When La2InTe [Cmcm] is calculated with r2SCAN, Reuss's bound at 300 K, the Reuss bulk modulus at 300 K by r2SCAN is 50.8 GPa.